Simulation summary

## LiSrAmTeO6 in Pc
r2SCAN results
magnetization: 0.56 T

## W₂AgGdO₈ in C2/m, #12
r2SCAN results
magnetization: 0.52 T

## MnEuH₅ in Pnma, #62
r2SCAN results
magnetization: 0.96 T
spin polarization at EF: 91 %

## Ti₇Fe₁₃O₃₀ in P1, #1
r²SCAN+U results
magnetization: 0.089 T

## CuMnFeTe4 in P4122
r2SCAN results
magnetization: 0.41 T
spin polarization at EF: 56 %

## Pu₃NaCl₈ in R3̄m, #166
r²SCAN+rVV10 results
magnetization: 0.64 T
spin polarization at EF: 100 %

## ZnNi₄Ca in F4̄3m, #216
r2SCAN results
magnetization: 0.22 T
spin polarization at EF: -75 %

## CsCdUI6 in P312
r²SCAN+U results
magnetization: 0.074 T

## PdNi₄CeH₇ in F4̄3m, #216
r2SCAN results
magnetization: 0.10 T
spin polarization at EF: 66 %

## IrGd₂LiO₆ in P2₁/c, #14
r2SCAN results
magnetization: 1.21 T
spin polarization at EF: 100 %

## Nb₄Mn₆MgO₁₈ in P3, #143
r²SCAN+U results
magnetization: 0.068 T

## SnScSr in Pnma, #62
r2SCAN results
magnetization: 0.13 T
spin polarization at EF: 99 %

## ThCe₂N₃ in P3̄m1, #164
r2SCAN results
magnetization: 0.19 T
spin polarization at EF: 54 %

## Re₂O₄Cl₅ in P1, #1
r²SCAN+rVV10 results
magnetization: 0.049 T

## ScNiAgF₆ in P3̄1c, #163
r²SCAN+U results
magnetization: 0.18 T

## Sn₂Sc₆O in Fm3̄m, #225
r2SCAN results
magnetization: 0.29 T
spin polarization at EF: -24 %

## RuPd3Pt12 in P4/mmm
r2SCAN results
magnetization: 0.26 T
spin polarization at EF: -10 %

## Cu₂Pt₅Mn in I4/mmm, #139
r2SCAN results
magnetization: 0.56 T
spin polarization at EF: -7 %

## Al₂RuNi₉ in P4/mmm, #123
r2SCAN results
magnetization: 0.51 T
spin polarization at EF: -40 %

## Mn₂CoTe₄ in Fd3̄m, #227
r2SCAN results
magnetization: 0.33 T
spin polarization at EF: 70 %

## RbPuO₅As in C2/c, #15
r2SCAN results
magnetization: 0.35 T

## Rh₃CuO₆ in R3, #146
r²SCAN+U results
magnetization: 0.22 T
spin polarization at EF: -99 %

## C14 Co₂Nb in P6₃/mmc, #194
r2SCAN results
magnetization: 1.13 T
spin polarization at EF: -45 %

## VSr₂S₄ in Pnma, #62
r2SCAN results
magnetization: 0.067 T
spin polarization at EF: 100 %